DFT results

Q: What does PET-OMAD-S (machine-learned potential) give for orthorhombic BaSrHf2O6 (Pmm2, no. 25)?
A: The conventional cell volume is 140.3 Å³ and the number of formula units Z is 1.

Q: What does DFT-r2SCAN give for orthorhombic Ba3SrZr4O12 (Cmcm, no. 63)?
A: The cell volume is 1172 Å³ and the number of formula units Z is 4.

Q: What does optPBE-vdW give for rhombohedral Lu3Se2SF3 (R32, no. 155)?
A: The volume of the unit cell (hexagonal axes, Z = 3) is 469.2 Å³ and the volume per atom is 17.38 Å³.

Q: What does rigid-ion Morse (force field) give for Ba2ZnO3 (P-3m1) (remark: doubtful: it relaxed to a cell whose proportions differ from the given one's by over 8%)?
A: The unit cell volume (6 atoms) is 96.93 Å³.

Q: What does GFN1-xTB (tight binding) give for trigonal PtS2 (P-3m1, no. 164)?
A: The volume of the unit cell is 48.37 Å³, the number of formula units Z is 1 and the volume per atom is 16.12 Å³.

Task: estimate the HSE06+D3(BJ) result for monoclinic HgSb2S4 (C2/m, no. 12).
Answer: unit cell volume 661.8 Å³ and number of atoms in the cell 28

Task: estimate the DFT-r2SCAN result for Mn4CoIrSi2 (P-4m2).
Answer: cell volume (8 atoms) 96.00 Å³ and volume per atom 12.00 Å³

Task: estimate the DFT-r2SCAN result for monoclinic InP3O9 (Cc, no. 9).
Answer: conventional cell volume 692.1 Å³ and number of atoms in the cell 52

Q: What does rev-vdW-DF2 give for trigonal Sn2Pt2SSe7 (P3m1, no. 156)?
A: The unit cell volume is 274.7 Å³ and the number of formula units Z is 1.

Q: What does DFT-PBE give for rhombohedral NdHfN2 (R-3m, no. 166)?
A: The unit-cell volume (hexagonal axes, 12 atoms) is 168.4 Å³.

Q: What does PET-OMAD-S (machine-learned potential) give for tetragonal WSe3 (P4/mbm, no. 127)?
A: The unit cell volume is 560.5 Å³ and the number of formula units Z is 4.

Q: What does DFT (LDA) give for monoclinic Hf3S2Se2Te2 (C2/m, no. 12)?
A: The unit cell volume is 449.2 Å³, the number of formula units Z is 2 and the volume per atom is 24.95 Å³.

Task: estimate the DFT-PBEsol result for PtSbS (P213).
Answer: unit-cell volume 235.7 Å³ and number of formula units Z 4

Task: estimate the DFT-r2SCAN result for monoclinic Ag6Ta5TeF36 (Pm, no. 6).
Answer: volume of the conventional unit cell 1408 Å³ and number of atoms in the cell 96

Task: estimate the DFT (LDA) result for monoclinic Cd3HgS2Te2 (Pm, no. 6).
Answer: unit-cell volume 223.4 Å³, number of formula units Z 1 and volume per atom 27.93 Å³

Task: estimate the DFT-r2SCAN result for tetragonal YLu5Ru4Ni2 (I4/mmm, no. 139).
Answer: unit cell volume 437.1 Å³ and number of formula units Z 2

Task: estimate the DFT (LDA) result for Bi4Se3Te3 (Cm).
Answer: unit-cell volume 594.6 Å³ and number of formula units Z 2

Q: What does DFT-r2SCAN give for monoclinic Sc2Pt2Ga (C2/c, no. 15)?
A: The volume of the unit cell is 359.2 Å³ and the number of formula units Z is 4.

Q: What does DFT-PBEsol give for orthorhombic HgMg2SeTe2 (Imm2, no. 44)?
A: The unit cell volume (12 atoms) is 378.0 Å³.

Task: estimate the PBE+U result for triclinic Ag5MnF8 (P-1, no. 2).
Answer: unit cell volume (Z = 1) 230.6 Å³

Task: estimate the r2SCANh result for trigonal Ca3Mg6SbP2As3 (P31m, no. 157).
Answer: volume of the unit cell (Z = 1) 352.0 Å³

Task: estimate the SevenNet-0 (machine-learned potential) result for tetragonal Mo8Ni (I4/mmm, no. 139).
Answer: unit cell volume (18 atoms) 277.4 Å³ and volume per atom 15.41 Å³

Task: estimate the DFT-r2SCAN result for triclinic Sc4FeGa (P-1, no. 2).
Answer: unit-cell volume 248.6 Å³ and number of atoms in the cell 12

Q: What does r2SCAN+rVV10 give for trigonal BiAuSe2 (P-3m1, no. 164)?
A: The cell volume V (Z = 1) is 97.96 Å³ and the volume per atom is 24.49 Å³.